DFT results

r²SCAN predicts that the (010) surface plane of Ti₄ZnN₂ (space group Cmcm) (top layer a half layer of Ti, then Ti) has a surface energy σ of 2.45 J/m2.
MACE-MPA-0 (machine-learned potential) gives the (110) surface plane of RuRh₂Pt (space group P4mm) (film thickness 5.7 Å) a surface energy σ of 2.42 J/m2.
r²SCAN gives the (110) surface of MgNb2O6 (space group P42/mnm) a surface energy σ of 1.03 J/m2.
r²SCAN predicts that the (110) surface plane of Fe₆GeB₂ (space group C2/m) (a different cut) has a surface energy σ of 2.03 J/m2.
GGA-PBEsol predicts that the (101̄3) surface plane of Ti₃C (space group P6̄m2) has a surface energy σ of 2.44 J/m2.
r2SCAN+rVV10 gives the (0001) surface plane of SnP₂S₆ (space group R3) a surface energy σ of 0.13 J/m2.
r2SCAN+D3(BJ) gives the (010) surface plane of alpha-Cu₂V₂O₇ (film thickness 15.2 Å) (remark: not the ground state) a surface energy σ of 0.67 J/m2.
r²SCAN predicts that the (001) surface plane of Mn₂Fe₃Zn (space group P4/mmm) has a surface energy σ of 1.54 J/m2.
r²SCAN predicts that the (110) surface plane of SrSi₂O₅ (space group Cmce) (top layer a half layer of Si₂O₄, then SrSiO₃, SrSiO₃ and Si₂O₄) has a surface energy σ of 1.07 J/m2.
r²SCAN gives the (310) surface plane of Mg₂Ge₂As₃P (space group C2) a surface energy σ of 0.77 J/m2.
r²SCAN predicts that the (100) surface of orthorhombic Ba2SiO4 (space group Pnma) (ending in Ba over 3 O, Si and BaO) has a surface energy σ of 0.93 J/m2.
PET-OMat-S (machine-learned potential) predicts that the (112̄0) surface plane of ordered Mg₀.₈Zn₀.₂Se (space group R3m) (film thickness 4.1 Å) has a surface energy σ of 0.34 J/m2.
r2SCAN+rVV10 gives the (111) surface of NiIrSi2 (space group Pmn21) (no spin) a surface energy σ of 2.35 J/m2.
r²SCAN predicts that the (001) surface plane of YCoGe (space group Pnma) (top layer Y, then Ge) has a surface energy σ of 1.64 J/m2.
LDA gives the (112̄0) surface plane of ZrAgAl (space group P6̄m2) (film thickness 9.0 Å) (remark: doubtful: it includes the strain energy of another functional's geometry) a surface energy σ of 1.96 J/m2.
r2SCAN+rVV10 gives the (101̄) surface plane of Pb₁₅FeS₄₈ (space group Cm) a surface energy σ of 0.24 J/m2.
r²SCAN predicts that the (101) surface plane of Lu₁₇Al₆TcO₃₆ (space group P1) (remark: may be polar) has a surface energy σ of 1.71 J/m2.
r2SCAN+rVV10 predicts that the (101̄0) surface plane of Zn₃MnS₄ (space group P3m1) has a surface energy σ of 0.65 J/m2.
r²SCAN predicts that the (110) surface plane of W₃Rh₂SiC (space group Fd3̄m) has a surface energy σ of 2.60 J/m2.
r²SCAN predicts that the (001) surface of Sc5Se6 (space group C2/m) (ending in half a plane of Sc over 3 Se) has a surface energy σ of 0.96 J/m2.
r²SCAN gives the (0001) surface plane of LiLuAl₄C₄ (space group P3̄m1) a surface energy σ of 0.61 J/m2.
r²SCAN gives the (10-14) surface of Sr6Ga5N (space group R-3c) a surface energy σ of 0.65 J/m2.
r2SCAN+rVV10 gives the (121) surface of Rb4Cd2WO2F10 (space group Pm) a surface energy σ of 0.31 J/m2.
HSE gives the (100) surface plane of Cs₂AuMnBr₆ (space group I4/mmm) (film thickness 11.6 Å) a surface energy σ of 0.08 J/m2.